{"formula": "NiI2", "sg": "R-3m", "xc": "r²SCAN+U+rVV10", "exfoliation energy [meV/Å²]": 14.9, "exfoliation energy [meV/atom]": 67, "layer ionisation energy [eV]": 6.06}
{"formula": "BiUTiO6", "sg": "P-31c", "xc": "r²SCAN+U", "effective density of valence states at 300 K [per cm³]": 2e+21, "distance to the next valence band of its spin [eV]": 0.00, "distance to the valence top of the other spin [eV]": 0.41}